[r2SCAN] Ag1 Cl6 Os1 [P42/m]: average spin moment per Os atom including induced moments = 3 μB
[r2SCAN] C2 Gd1 O6 Tl1 [C2/c]: average spin moment per Gd atom including induced moments = 7 μB
[r2SCAN] CsW2O6 [I41/amd]: average spin moment per W atom including induced moments = 0.50 μB
[r2SCAN] Fe2 Ge2 Mn2 Ta1 V1 [P-4m2]: average spin moment per V atom including induced moments = 1.79 μB, average spin moment per Mn atom including induced moments = 2.88 μB, average spin moment per Fe atom including induced moments = 2.19 μB
[r2SCAN+rVV10] Mn1 S6 Ti2 [P-3m1]: average spin moment per Mn atom including induced moments = 3 μB
[r2SCAN] Co1 P1 Sc1 [Pnma]: average spin moment per Co atom including induced moments = 0.88 μB
[r2SCAN] F2 Fe2 O1 S2 Sr2 [I4/mmm]: average spin moment per Fe atom including induced moments = 4 μB
[r2SCAN+U] H3 Ni1 O7 S1 Tb1 [P212121]: average spin moment per Ni atom including induced moments = 2 μB
[r2SCAN+U] Co1 F5 In1 [C2/c]: average spin moment per Co atom including induced moments = 3 μB
[r2SCAN+rVV10] C18H20CuN6O8 [P-1]: average spin moment per Cu atom including induced moments = 1 μB
[r2SCAN+U] Cu1 Ni1 O7 P2 [P-1]: average spin moment per Cu atom including induced moments = 1 μB, average spin moment per Ni atom including induced moments = 2 μB
[r2SCAN+U] Ca2 Cu1 O8 P2 [P-1]: average spin moment per Cu atom including induced moments = 1 μB